DFT results

We ran GFN1-xTB (tight binding) on Al4 As1 P2 Sb1 (Pmm2) and found that its frequency of the lowest Γ-point optical mode (negative values denote imaginary frequencies) is 37.98 cm⁻¹.
When a nitrogen-on-oxygen substitution (N_{O}) in Al1 B6 O18 Sr6 Y1 (R-3) (at (0.03, 0.87, 0.15), Wyckoff 18f) is calculated with r2SCAN with HSE06 band edges, the ZPL energy for electron capture by the 0 charge state is 3.92 eV, the lattice relaxation energy for electron capture by the 0 charge state is 1.18 eV, the mean phonon energy E_ph for capture of an electron by the 0 charge state is 81 meV, the lower limit of the Huang-Rhys parameter for electron capture at q = 0 is 14.6, the classical electron capture barrier ΔE_b (initial charge 0) is 1.60 eV and the emission peak energy for radiative electron capture in charge state 0 is 2.75 eV.
We ran r2SCAN meta-GGA on HfPdSb (Pnma) and found that its theoretical band gap E_g is 0.00 eV.
We ran HSE06 hybrid DFT on a fluorine-on-oxygen substitution (F_{O}) in zinc silicate-III (Pnma) (8d site (0.16, 0.55, 0.8)) and found that its (+/0) charge transition level above the VBM is 4.58 eV, its (+/0) charge transition level below the CBM is 0.12 eV, its (0/−) charge transition level above the VBM is 4.64 eV and its (0/−) charge transition level below the CBM is 0.07 eV.
When K2PaNp2Se6 (C2/m) is calculated with r2SCAN+rVV10, the electron effective mass along [010] is 2.1 m_0, the m_n* at 12° to the bc-plane normal is 2.5 m_0 and the electron m* at 12° relative to the c axis is 4.3 m_0.
When YAg2Ga2 (I4/mmm) is calculated with HSE12s, the density of electronic states g(E) within roughly 0.2 eV on either side of the Fermi level is 0.416 states/eV per atom.
We ran r2SCAN+rVV10, against HSE06's band edges on a hydrogen interstitial defect (H_{i}) in Ag1 Cl5 Na4 (I4/m) and found that its defect donor level below the conduction band edge is 2.08 eV, its acceptor ionization energy is 2.44 eV, its depth of the defect's deepest level from the nearer band edge is 2.08 eV and its ΔE_form(H_i, q = +1) at the VBM is 0.43 eV.
When Cs3 S4 V1 (Pnma) is calculated with r2SCAN with spin–orbit coupling, the spin splitting of the valence band is 0.00 meV, the valence-band spin-splitting constant is 0.00 eV Å, the spin splitting Δ_CB is 0.00 meV and the coefficient α of the linear-in-k spin splitting in the conduction band is 0.00 eV Å.
When Ba1 La1 Nb1 Ni1 O6 (P1) is calculated with r2SCAN+U, the principal EFG component V_zz at the Ba site is -6.67 ×10²¹ V/m², the η_Q(Ba) is 0.28, the magnitude of the Ba quadrupole coupling constant is 38.0 MHz, the maximum barium nuclear quadrupole resonance (NQR) frequency is 19.3 MHz, the principal EFG component V_zz at the La site is -10.0 ×10²¹ V/m² and the η_Q(La) is 0.20.
We ran r2SCAN meta-GGA on Al3 Ir1 Sc6 (P21/m) and found that its magnetization M is 0.00 μ_B/atom.
We ran r2SCAN+U on Cu2 Mn1 O4 (I41/amd) and found that its E above hull is 244 meV atom⁻¹ and its crystal density is 5.15 g/cm³.
We ran r2SCAN meta-GGA on Ir1 Sn4 Sr2 Zn3 (P-4m2) and found that its volume is 23.7 Å³ per atom.